La2O2(SeO4) (C2/c, monoclinic), at 600 K by r2SCAN → phonon frequency below which 50% of the heat is carried 60 cm^-1, phonon frequency below which 90% of the heat is carried 292 cm^-1
BaMnPtO6 (P312, trigonal), at 600 K by r2SCAN → phonon frequency below which 50% of the heat is carried 61 cm^-1, phonon frequency below which 90% of the heat is carried 206 cm^-1
RuS2 (Pnnm, orthorhombic), at 300 K by r2SCAN → phonon frequency below which 50% of the heat is carried 118 cm^-1, phonon frequency below which 90% of the heat is carried 236 cm^-1
SrGeSe2 (Pmc21, orthorhombic), at 300 K by r2SCAN+rVV10 → phonon frequency below which 50% of the heat is carried 51 cm^-1, phonon frequency below which 90% of the heat is carried 120 cm^-1
Eu2(CN2)Cl2 (C2/m, monoclinic), at 300 K by r2SCAN → phonon frequency below which 50% of the heat is carried 43 cm^-1, phonon frequency below which 90% of the heat is carried 96 cm^-1
BaCaTe2 (R-3m, rhombohedral), at 300 K by r2SCAN+rVV10 → phonon frequency below which 50% of the heat is carried 48 cm^-1, phonon frequency below which 90% of the heat is carried 90 cm^-1
Sr6Co5O15 (C2, monoclinic), at 300 K by r2SCAN+U → phonon frequency below which 50% of the heat is carried 76 cm^-1, phonon frequency below which 90% of the heat is carried 352 cm^-1
L12 Fe3Ge, at 600 K by r2SCAN → phonon frequency below which 50% of the heat is carried 147 cm^-1, phonon frequency below which 90% of the heat is carried 225 cm^-1
K2B12H12 (Fm-3), at 600 K by r2SCAN → phonon frequency below which 90% of the heat is carried 97 cm^-1
Sr2NBr (R-3m, rhombohedral), at 600 K by r2SCAN → phonon frequency below which 50% of the heat is carried 66 cm^-1, phonon frequency below which 90% of the heat is carried 139 cm^-1
FeGa (R-3m, rhombohedral), at 300 K by r2SCAN → phonon frequency below which 50% of the heat is carried 51 cm^-1, phonon frequency below which 90% of the heat is carried 146 cm^-1
Ca2WN3 (P-1, triclinic), at 600 K by r2SCAN → phonon frequency below which 50% of the heat is carried 55 cm^-1, phonon frequency below which 90% of the heat is carried 275 cm^-1
InNbO4 (C2/m, monoclinic), at 600 K by r2SCAN → phonon frequency below which 50% of the heat is carried 61 cm^-1, phonon frequency below which 90% of the heat is carried 362 cm^-1
BiCu3S4 (I-42m), at 300 K by r2SCAN → phonon frequency below which 50% of the heat is carried 34 cm^-1, phonon frequency below which 90% of the heat is carried 96 cm^-1
La6WO12 (R-3, rhombohedral), at 600 K by r2SCAN → phonon frequency below which 50% of the heat is carried 54 cm^-1, phonon frequency below which 90% of the heat is carried 140 cm^-1
Gd2W2O9 (P-1, triclinic), at 600 K by r2SCAN → phonon frequency below which 50% of the heat is carried 48 cm^-1, phonon frequency below which 90% of the heat is carried 334 cm^-1
Ag3TaSe3S (R3m, rhombohedral), at 300 K by r2SCAN+rVV10 → phonon frequency below which 50% of the heat is carried 20 cm^-1, phonon frequency below which 90% of the heat is carried 45 cm^-1
Y2O3 (R-3c), at 300 K by r2SCAN → phonon frequency below which 50% of the heat is carried 69 cm^-1, phonon frequency below which 90% of the heat is carried 185 cm^-1
Dy2Zn(SO4)2(TeO3)2 (P-1, triclinic), at 300 K by r2SCAN → phonon frequency below which 50% of the heat is carried 42 cm^-1
CoCrS3 (P21/m, monoclinic), at 300 K by r2SCAN → phonon frequency below which 50% of the heat is carried 75 cm^-1, phonon frequency below which 90% of the heat is carried 180 cm^-1
lithiotantite (LiTa3O8), at 600 K by r2SCAN → phonon frequency below which 50% of the heat is carried 45 cm^-1, phonon frequency below which 90% of the heat is carried 133 cm^-1
AgMg2AlS4 (I-42m, tetragonal), at 600 K by r2SCAN → phonon frequency below which 50% of the heat is carried 42 cm^-1, phonon frequency below which 90% of the heat is carried 174 cm^-1
Ca3Al2N4 (Pnna), at 600 K by r2SCAN → phonon frequency below which 50% of the heat is carried 89 cm^-1, phonon frequency below which 90% of the heat is carried 486 cm^-1
Sr2CuO3 (Immm, orthorhombic), at 300 K by r2SCAN → phonon frequency below which 50% of the heat is carried 75 cm^-1, phonon frequency below which 90% of the heat is carried 212 cm^-1
La4N2Te3 (C2/m, monoclinic), at 600 K by r2SCAN+rVV10 → phonon frequency below which 50% of the heat is carried 46 cm^-1, phonon frequency below which 90% of the heat is carried 333 cm^-1
GeSi2As4 (I-42m, tetragonal), at 600 K by r2SCAN → phonon frequency below which 50% of the heat is carried 56 cm^-1, phonon frequency below which 90% of the heat is carried 121 cm^-1
calcium ferrite-type MgAl2O4, at 300 K by r2SCAN → phonon frequency below which 50% of the heat is carried 142 cm^-1, phonon frequency below which 90% of the heat is carried 384 cm^-1
Rb4Fe2O5 (C2/c, monoclinic), at 300 K by r2SCAN+U → phonon frequency below which 50% of the heat is carried 34 cm^-1, phonon frequency below which 90% of the heat is carried 307 cm^-1
NaSr3Gd(PO4)3F (P-3), at 600 K by r2SCAN → phonon frequency below which 50% of the heat is carried 49 cm^-1, phonon frequency below which 90% of the heat is carried 168 cm^-1
BiRuSe (P21/c), at 300 K by r2SCAN → phonon frequency below which 50% of the heat is carried 45 cm^-1, phonon frequency below which 90% of the heat is carried 97 cm^-1
FeGaRuO6 (P-31c, trigonal), at 600 K by r2SCAN+U → phonon frequency below which 50% of the heat is carried 72 cm^-1, phonon frequency below which 90% of the heat is carried 191 cm^-1
SnSeS (P63mc, hexagonal), at 600 K by r2SCAN+rVV10 → phonon frequency below which 50% of the heat is carried 51 cm^-1, phonon frequency below which 90% of the heat is carried 110 cm^-1